{"formula": "Ba₂Na₂SeSF₂", "sg": "Imma, no. 74", "xc": "GGA-PBEsol", "cell volume V [Å³]": 728.2, "number of atoms in the cell": 32, "volume per atom [Å³]": 22.76}
{"formula": "Cs₂ZrTe₃", "sg": "Cmcm, no. 63", "xc": "GGA-PBE", "volume of the unit cell (24 atoms) [Å³]": 1124, "volume per atom [Å³]": 46.82}
{"formula": "RuAl", "sg": "P6₃/mmc, no. 194", "xc": "GGA-PBEsol", "volume of the conventional unit cell [Å³]": 55.01, "number of formula units Z": 2}
{"formula": "Ti₄Ta₅O", "sg": "Immm, no. 71", "xc": "r²SCAN", "volume of the conventional unit cell [Å³]": 323.8, "number of formula units Z": 2}
{"formula": "Ba3Rh4Ge16", "sg": "I4/mmm", "xc": "r²SCAN+rVV10", "cell volume [Å³]": 945.3, "number of formula units Z": 2}
{"formula": "Sr7Cu8PdO16", "sg": "C2/m", "xc": "r²SCAN+U", "unit cell volume [Å³]": 830.1, "number of formula units Z": 2}
{"formula": "Ge₃Si₅", "sg": "P3m1, no. 156", "xc": "Tersoff (force field)", "unit cell volume (8 atoms) [Å³]": 167.6, "volume per atom [Å³]": 20.95}
{"formula": "CoRh₂Ir₈", "sg": "C2/m, no. 12", "xc": "r²SCAN", "unit cell volume (Z = 2) [Å³]": 304.9, "volume per atom [Å³]": 13.86}